First-principles data

the cesium potassium gold antimonide CsKAuSb (#11) was studied in r2SCAN+rVV10, where its elastic constant (C44) equals 17.9 GPa, its elastic constant (C55) equals 7.7 GPa, its elastic constant (C66) equals 6.2 GPa, its elastic constant (C15) equals -3.9 GPa, its elastic constant (C25) equals 5.9 GPa and its elastic constant (C35) equals 2.9 GPa.
The (S_Si + B_Si) complex in Si was studied in HSE06, where its binding energy (positive if they attract) (Fermi level at the valence band's top) equals 0.70 eV, its binding energy (positive if they attract) (Fermi level at mid-gap) equals 0.67 eV, its binding energy (positive if they attract) (Fermi level at the conduction band's bottom) equals 0.16 eV and its binding energy (positive if they attract) (between neutral defects) equals 1.30 eV.